- UCrTl₂Se₄ [P2/m, #10]: r2SCAN+rVV10 magnetisation μ0M 0.33 T, spin polarisation at the Fermi level 87 %
- Ga₃ZnNi₁₂ [P4/mmm, #123]: DFT (r2SCAN) mean Bader charge on nickel atoms -0.14 e, mean Bader charge on zinc atoms 0.32 e, mean Bader charge on gallium atoms 0.46 e
- SiO₂-BaO glass (30 mol% BaO, balance SiO₂): r2SCAN with HSE06's shift (remark: a learned potential made the glass) calculated Tauc optical gap 6.136 eV, optical constant n at 633 nm 1.602
- CuSr₂AsP [Pmmn, #59]: r2SCAN+rVV10 stiffness matrix element C11 109 GPa, stiffness matrix element C12 25.4 GPa, stiffness matrix element C13 31.7 GPa, stiffness matrix element C22 101 GPa, stiffness matrix element C23 31.4 GPa, stiffness matrix element C33 107 GPa
- non-crystalline Fe₈₃P₁₂Mo₅: DFT (r2SCAN) (remark: a learned potential made the glass) vibrational specific heat (harmonic, T = 500 K) 0.439 kJ/(kg K), vibrational specific heat (harmonic, T = 600 K) 0.444 kJ/(kg K)
- Rh₃W [Pm3̄m, #221]: DFT (PBEsol) bulk modulus K 319 GPa
- Ga₃Au₄MgBa₂ [P4̄m2, #115]: DFT (r2SCAN) hyperbolic bandwidth 0.00 eV, ⟨ε2^inter⟩ (800–2500 nm) 32
- LiO₈ [R3̄m, #166]: DFT (r2SCAN) net spin moment 0.33 μB/atom
- InZn₂PN₄ [Pmn2₁, #31]: hybrid DFT (HSE06) calculated band gap Eg 2.81 eV
- Ga₂Na₈O₇ [P2₁/c, #14], Ga-on-Na antisite defect, site multiplicity 4, Wyckoff letter e, coordinates -0.0 0.23 0.13: r2SCAN with HSE06 band edges N_unpaired (q = +2) 0.00, N_unpaired (q = +1) 1, N_unpaired (q = 0) 0.00
- Y6UO12 [R-3], holes: r2SCAN + SOC (remark: The holes are so heavy that they may hop rather than move in bands, which the calculation assumes) S (900 K, doping 1e+18 cm⁻³) 851 μV/K, S (900 K, doping 1e+19 cm⁻³) 653 μV/K, S (900 K, doping 1e+20 cm⁻³) 454 μV/K, S (900 K, doping 1e+21 cm⁻³) 256 μV/K
- Zn₆La₂Ge₃ [P6̄2m, #189]: r2SCAN + SOC (remark: The undoped crystal's own electrons and holes change the coefficient by 10 μV/K or more up to 10²⁰ per cm³ at 300 K, up to 10²⁰ at 600 K and up to 10²¹ at 900 K, and the second set's often at heavier doping and lower temperature too. Those values, of which some even have their sign reversed, hang on the overlap, and on giving electrons and holes the same relaxation time. r2SCAN can close a real gap. HSE06 gives these bands no gap) ni(300 K) 2.7e+20 per cm³, ni(600 K) 3.1e+20 per cm³, ni(900 K) 3.9e+20 per cm³
- Pd (110) (Fm3̄m)/AlSb (110) (F4̄3m) junction, fit 2: r2SCAN+rVV10 (remark: this method failed a lab check: work of separation) work per unit area to separate the interface into two free surfaces 3.09 J/m²
- Hf (101̄1) (P6₃/mmc)/SrZrO₃ (110) (Pm3̄m) junction: r2SCAN+rVV10 (remark: this method failed a lab check: work of separation) work per unit area to separate the interface into two free surfaces 2.24 J/m²
- AgAsTeO₆ [P3̄1c, #163]: DFT (r2SCAN) m* of holes parallel to the (001) plane 2.1 m₀, mh* along c 1.2 m₀
- AlSbO₃ [P2₁2₁2₁, #19]: r2SCAN+rVV10 effective hole mass for density of states calculations 10 m₀, effective density of states for holes at T = 300 K 8.1e+20 per cm³, energy separation ΔE to the next valence band 0.00 eV